Simulation summary

At the GW (G0W0@r2SCAN) level, Al2GaSb3 [I-4m2] (at 1.5 GPa) shows a calculated smallest direct gap of 1.567 eV.

According to r2SCAN+rVV10, PdSr3As4 [Immm] has a states at the Fermi level per eV per atom of its element (Sr 4d) of 0.090, a states at the Fermi level per eV per atom of its element (Pd 4d) of 0.24, a states at the Fermi level per eV per atom of its element (As 4s) of 0.020 and a states at the Fermi level per eV per atom of its element (As 4p) of 0.22.

According to r2SCAN, GaZnCuTa [Pmmm] has an electrons per atom (filled shells, Ga 4s) of 1.2, a band centre from the Fermi level (filled shells, Ga 4s) of -7.11 eV, an electrons per atom (filled shells, Ga 4p) of 2.7 and a band centre from the Fermi level (filled shells, Ga 4p) of -3.66 eV.

According to r2SCAN, Os2PrSi2 [I4/mmm] has a plasma energy of 4.7 eV, a root mean square Fermi speed of 0.56 ×10⁶ m/s, a coupling weighted logarithmic mean phonon energy of 18 meV, a coupling weighted root mean square phonon energy of 25 meV, a lambda times mean square phonon energy of 180 meV² and a phonon energy below which half of lambda lies of 16 meV.

At the r2SCAN level, PbLi2SiSeS3 [Cm] shows an energy above hull of 24 meV/atom, a cohesive energy of 3.80 eV/atom, a density of 4.16 g/cm³ and a formation energy with spin-orbit coupling of -1.017 eV/atom.

According to r2SCAN, the (001) surface of Hf3N4 [C2/m] (ending in N over Hf, from the bulk band edges) has a surface ionization energy of 5.3 eV.

According to r2SCAN, a F–H defect pair (F(O)–H(i)) in α-quartz silicon(IV) oxide [P3_221] has a binding energy (positive if they attract) (F_O(+1) + H_i(+1) → F_O–H_i(+2)) of -0.66 eV, a binding energy (positive if they attract) (F_O(+1) + H_i(-1) → F_O–H_i(0)) of 3.61 eV and a binding energy (positive if they attract) (F_O(-1) + H_i(-1) → F_O–H_i(-2)) of -0.53 eV.

According to r2SCAN, Ba3PdAg [Cmcm] has an elastic constant (C11) of 33.6 GPa, an elastic constant (C12) of 16.9 GPa, an elastic constant (C13) of 11.9 GPa, an elastic constant (C22) of 26.4 GPa, an elastic constant (C23) of 12.7 GPa and an elastic constant (C33) of 34.6 GPa.

At the r2SCAN level, VZrRuN2 [R3m] shows a density of states within about 0.2 eV of the Fermi level of 0.499 states/eV per atom, a spin polarisation near the Fermi level of 27.94 % and a largest spin moment on one atom of 1.833 μB.

At the r2SCAN+rVV10 level, C22H36N4O8 [P-1] shows a mean Bader charge (C) of 0.46 e, a mean Bader charge (H) of 0.13 e, a mean Bader charge (O) of -1.21 e and a mean Bader charge (N) of -1.25 e.

At the r2SCAN+rVV10 level, MoTe3SeBr [P-1] shows a nearest neighbours (Mo–Se) of 2.57 Å, a nearest neighbours (Te–Se) of 2.65 Å, a nearest neighbours (Te–Te) of 2.67 Å and a nearest neighbours (Te–Br) of 2.85 Å.

At the r2SCAN+U level, Ti5ReO12 [P2/c] shows a density of 4.89 g/cm³ and an energy above competing phases of 63 meV/atom.